Computed values

tetragonal ZrSc7Bi4 in I-42m, No. 121, in the ZrSc7Sb4 lattice by PET-OMat-S (machine-learned potential) -> lowest zone-centre optic mode frequency (negative when imaginary) 54.96 cm-1
monoclinic Ag5Al2 in C2/c, No. 15 by r2SCAN -> formation energy from the elements -0.05 eV atom⁻¹
LiGe2P3 in Cc by PET-MAD-S 1.6 (machine-learned potential) -> lowest zone-centre optic mode frequency (negative when imaginary) 71.46 cm-1
Sc2Pd5In in Pbam by r2SCAN -> ħω_p 2.56 eV, square root of the mean-square Fermi velocity 2.48 ×10⁵ m/s, ρ0λ product 21.2 ×10⁻¹⁶ Ω m², ωp,min 2.24 eV, largest intraband plasma frequency 2.71 eV, ρ0λ along the best axis 18.1 ×10⁻¹⁶ Ω m²
tetragonal YCuSi in I41md, No. 109 by r2SCAN -> C11 161 GPa, C12 65.8 GPa, C13 72.5 GPa, C33 198 GPa, C44 61.9 GPa, C66 60.4 GPa
Y8P3NSe3 in R-3m by r2SCAN -> EFG Vzz (P) -0.84 ×10²¹ V/m², η of the EFG at P 0.52, EFG Vzz (N) 0.22 ×10²¹ V/m², η of the EFG at N 0.00, absolute value of eQV_zz/h at the nitrogen nucleus 0.108 MHz, frequency of the uppermost N NQR line 0.081 MHz
triclinic C14H14O3S in P-1, No. 2 by r2SCAN+rVV10 -> electron effective mass 32.00 m₀
cubic ZrPtSn in F-43m, No. 216 by r2SCAN -> mass density 10.37 g/cm^3, E_compound − E_competing phases -267 meV atom⁻¹, cohesive energy per atom 6.03 eV atom⁻¹